Within HSE06, zinc-blende MgTe (210) (terminated by half a plane of Te, with Mg beneath, from the bulk band edges) is found to have a surface electron affinity of 3.64 eV.